Crystal & Symmetry & Theory & Remark & Result \\
\hline
SrCoRuO5 & P2_1/c, #14 & r²SCAN+U & - & cell volume 401.3 Å³; number of atoms in the cell 32 \\
CoPt4Ni2Cu & P4mm, #99 & PET-OMat-S (machine-learned potential) & - & conventional cell volume (Z = 1) 107.9 Å³ \\
Cr3Co4Zn & R-3m & MACE-MPA-0 (machine-learned potential) & - & conventional cell volume (hexagonal axes, 24 atoms) 281.0 Å³ \\
cobalt sulfarsenide (CoAsS) & P2_13, #198 & DFT-PBEsol & - & cell volume V (Z = 4) 166.2 Å³ \\
TaNb38O40 & P1 & DFT-r2SCAN & - & cell volume 980.4 Å³; number of formula units Z 1 \\
CrMoN2 & P-3m1 & MACE-MPA-0 (machine-learned potential) & - & conventional cell volume (4 atoms) 37.04 Å³ \\
Na2CrCl4 & P2_1/c, #14 & DFT-PBE & - & unit cell volume 328.7 Å³; number of atoms in the cell 14 \\
MgHf3N & Cmcm, #63 & DFT-r2SCAN & - & conventional cell volume 355.2 Å³; number of atoms in the cell 20; volume per atom 17.76 Å³ \\
NiCo3Fe2O8 & C2/m & DFT-r2SCAN & - & unit cell volume (28 atoms) 272.4 Å³; volume per atom 9.730 Å³ \\
Os2AlInO8 & P-1, #2 & DFT-PBEsol & doubtful & conventional cell volume 129.7 Å³; number of formula units Z 1 \\
SiSSe & I2_12_12_1, #24 & DFT-r2SCAN & - & unit cell volume 292.5 Å³; number of atoms in the cell 12 \\
CaMnPb & Imm2 & DFT-PBE & - & conventional cell volume 920.2 Å³; number of atoms in the cell 36 \\
Ba8Bi3SbSe2 & C2, #5 & DFT-r2SCAN & - & unit-cell volume 1141 Å³; number of atoms in the cell 28 \\
In3Sn2 & P-3m1 & MACE-MPA-0 (machine-learned potential) & - & unit-cell volume 150.0 Å³; number of atoms in the cell 5 \\
Sn3Ge5 & P-43m & DFT-HSE06 & - & unit-cell volume 218.3 Å³; number of atoms in the cell 8; volume per atom 27.29 Å³ \\
lead hafnate (PbHfO3) & R-3c, #167 & DFT-r2SCAN & - & unit cell volume (hexagonal axes) 417.6 Å³; number of atoms in the cell 30 \\
CsTl2NbTe4 & I-42m, #121 & DFT-HSE06 & - & volume of the unit cell (Z = 2) 661.8 Å³ \\
lonsdaleite (carbon) & P6_3/mmc, #194 & DFT-PBEsol & - & volume of the conventional unit cell 22.55 Å³; number of atoms in the cell 4; volume per atom 5.638 Å³ \\
VTc2O9 & Cmc2_1, #36 & r²SCAN+rVV10 & - & unit cell volume (Z = 4) 704.2 Å³ \\
gallium(III) sulfide (Ga2S3) & I4_1/amd, #141 & DFT-r2SCAN & - & unit cell volume (Z = 16) 1562 Å³; volume per atom 19.53 Å³ \\
LaHgSbS & R-3m, #166 & DFT-PBEsol & - & volume of the conventional unit cell (hexagonal axes, Z = 6) 669.7 Å³ \\
SrIr2 & Fd-3m & vdW-DF2 & - & unit cell volume 506.5 Å³; number of atoms in the cell 24; volume per atom 21.10 Å³ \\
In2PAs & R-3m, #166 & GFN1-xTB (tight binding) & - & unit cell volume (hexagonal axes) 673.2 Å³; number of formula units Z 6 \\
AgInSb & I4mm, #107 & DFT-r2SCAN & - & cell volume (6 atoms) 142.8 Å³; volume per atom 23.80 Å³ \\